First-principles data

At the HSE06 + SOC level, CB electrons in Pb2O3 (lead sesquioxide) (R-3) shows a highest power factor over relaxation time (300 K) of 6.1 ×10¹⁰ W/(m K² s), a highest power factor over relaxation time (600 K) of 16 ×10¹⁰ W/(m K² s) and a highest power factor over relaxation time (900 K) of 27 ×10¹⁰ W/(m K² s).
At the r2SCAN+U level, Ba2FeB2O6 (P-1) (300 K) shows a lattice thermal conductivity (a) of 2.8 W/(m K), a lattice thermal conductivity (b) of 2.5 W/(m K) and a lattice thermal conductivity (c) of 1.8 W/(m K).
At the r2SCAN+U level, IrCoZnO6 (P-31c) shows a rms displacement along one axis at 0 K (Zn) of 0.044 Å, a rms displacement along one axis at 0 K (Co) of 0.035 Å, a rms displacement along one axis at 0 K (Ir) of 0.026 Å and a rms displacement along one axis at 0 K (O) of 0.052 Å.
At the MACE-MPA-0 (machine-learned potential) level, Ga2RhMg3 (Immm) (-1% uniaxial strain parallel to [100]) (remark: doubtful: it relaxed to a cell whose proportions differ from the given one's by over 8%) shows a lowest optical phonon at the zone centre (negative if imaginary) of 68.43 cm⁻¹.
According to HSE06, VCs2As2 (Ibam) has a calculated least direct gap of 0.76 eV.
According to r2SCAN, ordered Mg0.5Hg0.5Se (P-4m2) (+3.6% (001) biaxial strain) has a volume of 28 Å³ per atom.
According to r2SCAN, the point defect N_{i}[0] in AlGa6InN8 (P3m1) (supercell of 48 atoms) has a largest shift of a host atom of 0.882 Å.
According to PBEsol, In4Te3N (Pm-3m) (remark: doubtful: the cell and its end members may not have kept one structure) has an energy of mixing from InTe and InN in the Fm-3m structure of 479.9 meV/atom.
According to r2SCAN+U, FeMnSbO6 (P4_2nm) has a distance to the next valence band of its spin of 0.26 eV.
According to r2SCAN+rVV10 with HSE06 band edges, S on Se's site in Ge3SeS2 (P21/m) (in the growth that favours it most) has a formation energy with Fermi level at valence band top (charge 0) of -0.02 eV.
According to HSE06, the point defect Pt_{Cd} in stannite-type CdCu2SiTe4 (sublattice concentration 1/4) has a calculated widest gap near the Fermi level of 0.813 eV and a calculated gap between filled and empty levels of 0.000 eV.
At the r2SCAN level, a (100)-oriented In7Sr11 surface (Fm-3m) (top layer 4 Sr, then 4 Sr and 4 In and, on the other side, top layer Sr6In4, then 4 Sr) shows a mean surface energy of 0.51 J/m² and a mean tensile surface stress averaged over directions of 0.4 N/m.
According to r2SCAN, Ga2Sr5N4 (Cmce) (600 K) has a frequency below which heat is carried (50%) of 43 cm-1 and a frequency below which heat is carried (90%) of 131 cm-1.
At the HSE06 level, a (102)-oriented SrBa2O3 surface (Fddd) (top layer BaSrO2, then Ba2O2, from the bulk band edges) shows a surface ionization energy of 3.9 eV.
At the r2SCAN level, Ru3NbGe2 (P4/mmm) shows a shear modulus of 74.7 GPa, a Young's modulus of 203 GPa, a Poisson ratio of 0.36, a density of 10.5 g/cm³, a hydrostatic bulk modulus of 242 GPa and a universal anisotropy index of 0.15.
According to r2SCAN, the (010) surface of YRu2Al10 (Cmcm) has a work function of 4.4 eV.
According to GW (G0W0@r2SCAN), orthorhombic lanthanum dititanate (Cmc2_1) has a calculated least direct gap of 4.94 eV, a quasiparticle weight at valence top of 0.75, a quasiparticle weight at conduction bottom of 0.76, a calculated band gap with spin-orbit coupling of 4.79 eV and a calculated least direct gap with spin-orbit coupling of 4.92 eV. When La2Ti2O7 (P21) is measured, the optical gap is 4.0 eV. When La2Ti2O7 (monoclinic perovskite, P21) is measured, the band gap is 3.8 eV.
According to r2SCAN, 4H-ZnS (P63mc) has a mean linear thermal expansion (1000 K) of 8.4 ppm/K and a mean linear thermal expansion (1300 K) of 8.4 ppm/K.
At the r2SCAN level, CuZrMg2 (I4/mmm) shows an elastic constant (C11) of 111 GPa, an elastic constant (C12) of 56.7 GPa, an elastic constant (C13) of 53.5 GPa, an elastic constant (C33) of 96.7 GPa, an elastic constant (C44) of 55.0 GPa and an elastic constant (C66) of 50.5 GPa.
At the r2SCAN+D3(BJ) level, SbSCl (antimony sulfochloride) (P3m1) shows a lowest optical phonon at the zone centre (negative if imaginary) of 85.37 cm⁻¹.
According to r2SCAN, Hg2Pt (P4/mmm) has an absorption of a small sphere in water (400 to 700 nm) of 29 μm²/μm³ and an absorption of a small sphere in water (700 to 1350 nm) of 6.7 μm²/μm³.
At the PET-OMat-S (machine-learned potential) level, SnTaHf2 (Ama2) shows a transverse speed of sound in a polycrystal of 1.560 km/s and an elastic Debye temperature of 190.8 K.
At the r2SCAN+rVV10 level, NiCo2Mo3Si3 (P3m1) (-1% uniaxial strain parallel to [1-100]) shows a density of states within about 0.2 eV of the Fermi level of 0.527 states/eV per atom, an energy relative to the unstrained cell of 0.417 meV/atom and a uniaxial stress, positive in tension of -1.054 GPa.
At the r2SCAN level, ZnCuY2As2O2 (P-4m2) shows a nearest neighbours (Y–O) of 2.23 Å, a nearest neighbours (Cu–As) of 2.50 Å and a nearest neighbours (Zn–As) of 2.50 Å.